Simulation summary

GeNNa (P63mc, hexagonal) by revTPSS -> conventional cell volume (6 atoms) 86.30 Å³
Ca3La2P6U (C2/m, monoclinic) by r2SCAN+rVV10 -> conventional cell volume (Z = 2) 601.7 Å³
Ag5In2 (P-1, triclinic) by PBEsol -> conventional cell volume (7 atoms) 126.3 Å³
Mn2NiTe6 (P-31m, trigonal) by r2SCAN+rVV10 -> conventional cell volume (9 atoms) 228.0 Å³